Q: What does r²SCAN give for Cu2CdSiTe2Se2 [No. 42]?
A: The thermal expansion contribution to the band gap temperature coefficient at room temperature is -0.06 meV/K, the lattice expansion contribution to the zero-point renormalization of the band gap is -12 meV and the thermal expansion contribution to the band gap renormalization at room temperature (including zero-point expansion) is -21 meV.